TlPbPuBr$_6$ (P$\bar{3}$1c) / r2SCAN+rVV10 / convex hull distance ΔE$_{hull}$: 56 meV atom⁻¹ / cohesion energy: 3.39 eV atom⁻¹ / crystallographic density D$_x$: 5.54 g/cm3 / energy of formation including the spin-orbit interaction: -1.323 eV atom⁻¹
C$_{18}$H$_{18}$N$_8$NiO$_2$ (P$\bar{1}$) / r2SCAN+rVV10 / convex hull distance ΔE$_{hull}$: 233 meV atom⁻¹ / cohesion energy: 4.96 eV atom⁻¹ / crystallographic density D$_x$: 1.60 g/cm3
Na$_2$FeInO$_4$ (P2/m) / r2SCAN+U / convex hull distance ΔE$_{hull}$: 26 meV atom⁻¹ / crystallographic density D$_x$: 5.06 g/cm3
Cs$_3$PdO$_2$ (Pnnm) / r2SCAN+rVV10 / convex hull distance ΔE$_{hull}$: 36 meV atom⁻¹ / cohesion energy: 3.12 eV atom⁻¹ / crystallographic density D$_x$: 5.27 g/cm3
ordered ZnSe$_{0.75}$S$_{0.25}$ (R3m) / r²SCAN / convex hull distance ΔE$_{hull}$: 9 meV atom⁻¹ / cohesion energy: 2.93 eV atom⁻¹ / crystallographic density D$_x$: 5.02 g/cm3
Mn$_3$Ga$_2$Cl$_8$ (C2/m) / r2SCAN+U+rVV10 / convex hull distance ΔE$_{hull}$: 78 meV atom⁻¹ / crystallographic density D$_x$: 2.92 g/cm3
W$_3$MoTe$_4$Se$_4$ (P3m1) / r2SCAN+rVV10 / convex hull distance ΔE$_{hull}$: 61 meV atom⁻¹ / cohesion energy: 4.69 eV atom⁻¹ / crystallographic density D$_x$: 8.85 g/cm3 / energy of formation including the spin-orbit interaction: -0.330 eV atom⁻¹
BiSF (Pnma) / r2SCAN+rVV10 / convex hull distance ΔE$_{hull}$: 3 meV atom⁻¹ / cohesion energy: 3.61 eV atom⁻¹ / crystallographic density D$_x$: 7.71 g/cm3 / energy of formation including the spin-orbit interaction: -1.303 eV atom⁻¹
SrPdF$_6$ (R$\bar{3}$) / r²SCAN / convex hull distance ΔE$_{hull}$: 0.0 meV atom⁻¹ / cohesion energy: 3.97 eV atom⁻¹ / crystallographic density D$_x$: 5.05 g/cm3
RbAg$_2$CuSe$_2$ (Pnnm) / r2SCAN+rVV10 / convex hull distance ΔE$_{hull}$: 73 meV atom⁻¹ / cohesion energy: 3.24 eV atom⁻¹ / crystallographic density D$_x$: 5.69 g/cm3
BaSc$_2$O(BO$_3$)$_2$ (R32) / r²SCAN / convex hull distance ΔE$_{hull}$: 137 meV atom⁻¹ / cohesion energy: 6.70 eV atom⁻¹ / crystallographic density D$_x$: 2.82 g/cm3
RbSrNpCl$_6$ (P$\bar{3}$1c) / r2SCAN+U / convex hull distance ΔE$_{hull}$: 60 meV atom⁻¹ / crystallographic density D$_x$: 3.14 g/cm3
Na2In2SnSe6 (C2/m) / r2SCAN+rVV10 / convex hull distance ΔE$_{hull}$: 9 meV atom⁻¹ / cohesion energy: 3.32 eV atom⁻¹ / crystallographic density D$_x$: 5.15 g/cm3 / energy of formation including the spin-orbit interaction: -0.847 eV atom⁻¹
YFeO3 (P63/mmc) / r2SCAN+U / convex hull distance ΔE$_{hull}$: 43 meV atom⁻¹ / crystallographic density D$_x$: 5.07 g/cm3; vs observed: YFeO3 (perovskite, Pnma): density = 5.667 g/cm³ (from unit-cell volume)
Rb$_5$KAt$_6$ (C2/m) / r2SCAN+rVV10 / convex hull distance ΔE$_{hull}$: 2 meV atom⁻¹ / crystallographic density D$_x$: 4.67 g/cm3 / energy of formation including the spin-orbit interaction: -1.396 eV atom⁻¹
NaBa$_2$Fe$_2$N$_3$ (C2/c) / r²SCAN / convex hull distance ΔE$_{hull}$: 0.0 meV atom⁻¹ / cohesion energy: 4.15 eV atom⁻¹ / crystallographic density D$_x$: 5.17 g/cm3
Ba$_3$NdIrO$_6$ (R$\bar{3}$c) / r²SCAN (remark: 4f levels left out) / convex hull distance ΔE$_{hull}$: 0.0 meV atom⁻¹ / crystallographic density D$_x$: 7.66 g/cm3 / energy of formation including the spin-orbit interaction: -2.633 eV atom⁻¹
Np2PuF11 (Ibam) / r2SCAN+U / convex hull distance ΔE$_{hull}$: 51 meV atom⁻¹ / crystallographic density D$_x$: 6.19 g/cm3
Tl$_3$La$_2$AcS$_6$ (C2/m) / r2SCAN+rVV10 / convex hull distance ΔE$_{hull}$: 22 meV atom⁻¹ / cohesion energy: 4.88 eV atom⁻¹ / crystallographic density D$_x$: 6.15 g/cm3 / energy of formation including the spin-orbit interaction: -1.690 eV atom⁻¹
Ba2NdUO6 (C2/m) / r2SCAN+U (remark: 4f levels left out) / convex hull distance ΔE$_{hull}$: 0.0 meV atom⁻¹ / crystallographic density D$_x$: 7.22 g/cm3 / net magnetisation without the 4f contribution: 0.00 μB per formula unit
Li$_2$SrCrN$_3$ (Pbca) / r²SCAN / convex hull distance ΔE$_{hull}$: 0.0 meV atom⁻¹ / cohesion energy: 4.19 eV atom⁻¹ / crystallographic density D$_x$: 3.72 g/cm3
C$_8$H$_{14}$O$_6$ (P2$_1$) / r2SCAN+rVV10 / convex hull distance ΔE$_{hull}$: 184 meV atom⁻¹ / cohesion energy: 4.51 eV atom⁻¹ / crystallographic density D$_x$: 1.46 g/cm3
In$_3$SeF$_7$ (P3m1) / r2SCAN+rVV10 / convex hull distance ΔE$_{hull}$: 141 meV atom⁻¹ / cohesion energy: 3.90 eV atom⁻¹ / crystallographic density D$_x$: 4.05 g/cm3
C$_4$H$_6$O$_4$Zn (P2$_1$/c) / r2SCAN+rVV10 / convex hull distance ΔE$_{hull}$: 104 meV atom⁻¹ / cohesion energy: 4.62 eV atom⁻¹ / crystallographic density D$_x$: 2.05 g/cm3